Simulation summary

Crystal; Symmetry; System; Method; Remark; Result
C12H10Cl2ZnN2O4; P-1; -; r2SCAN; -; "ε∞ (isotropic average) 2.988; polarization-averaged long-wavelength refractive index 1.728"
KMg4Sb3; P4/mmm; -; PBEsol; doubtful; "ε∞ (isotropic average) 9.754; average κL at 300 K 1.279 W/mK; κ_lat ⊥ c at 300 K 1.745 W/mK; lattice contribution to the c-axis thermal conductivity at 300 K 0.347 W/mK; average lattice thermal conductivity of the isotopically pure crystal at 300 K 1.328 W/mK; polarization-averaged long-wavelength refractive index 3.123"
tetragonal BeCd3O4; I-42m, #121; same cell size and shape as BeZn3O4; r2SCAN; doubtful; "ε∞ (isotropic average) 4.869; polarization-averaged long-wavelength refractive index 2.207"
Cs2SrI3Cl; Immm; -; r2SCAN; -; "ε∞ (isotropic average) 2.735; polarization-averaged long-wavelength refractive index 1.654"
rhombohedral ScAl2GaO6; R3, #146; -; PBEsol; -; "ε∞ (isotropic average) 3.985; polarization-averaged long-wavelength refractive index 1.996; double refraction (ne − no) -0.048"
rhombohedral Ba2NCl; R-3m, #166; -; PBEsol; doubtful; "ε∞ (isotropic average) 5.269; polarization-averaged long-wavelength refractive index 2.296"
CsIrTe2; R-3m; +2.25% uniaxial strain along [0001]; r2SCAN+D3(BJ)-ATM; doubtful; "ε∞ (isotropic average) 10.71; polarization-averaged long-wavelength refractive index 3.273"
orthorhombic Rb2CuAuO4; Amm2, #38; -; PBEsol; doubtful; "ε∞ (isotropic average) 3.618; polarization-averaged long-wavelength refractive index 1.902"
monoclinic HgZn3S2Se2; Pm, #6; -; PBEsol; doubtful; "ε∞ (isotropic average) 7.641; polarization-averaged long-wavelength refractive index 2.764"
monoclinic CsBiSeS; Cm, #8; -; PBEsol; doubtful; "ε∞ (isotropic average) 8.570; polarization-averaged long-wavelength refractive index 2.928"
triclinic Al3GaO4; P1, #1; uniaxial strain ε = -1.2% along [001]; r2SCAN+D3(BJ); -; "ε∞ (isotropic average) 3.877; polarization-averaged long-wavelength refractive index 1.969"
B4AsP3; P63mc; -; PBEsol; doubtful; "ε∞ (isotropic average) 9.470; average κL at 300 K 254.5 W/mK; κ_lat ⊥ c at 300 K 266.4 W/mK; lattice contribution to the c-axis thermal conductivity at 300 K 230.6 W/mK; average lattice thermal conductivity of the isotopically pure crystal at 300 K 267.2 W/mK; polarization-averaged long-wavelength refractive index 3.077"
rhombohedral NaLi2Au3C6; R32, #155; -; PBEsol; -; "ε∞ (isotropic average) 5.457; polarization-averaged long-wavelength refractive index 2.336"
orthorhombic BaCa2S3; Immm, #71; -; PBEsol; -; "ε∞ (isotropic average) 5.171; polarization-averaged long-wavelength refractive index 2.274"
triclinic MgGaAlS2Te2; P1, #1; -; PBEsol; -; "ε∞ (isotropic average) 6.807; polarization-averaged long-wavelength refractive index 2.609"
HfSiC2; P63mc; -; PBEsol; doubtful; "ε∞ (isotropic average) 12.93; polarization-averaged long-wavelength refractive index 3.595"